Simulation summary

ScGa2MoO6 (C2/c) was studied in r2SCAN+U, where its magnetic moment per formula unit equals 0.00 μB.

Within r²SCAN, Ni6CuAl intermetallic (P4/mmm) is found to have a total magnetic moment of 2.9 μB/formula unit.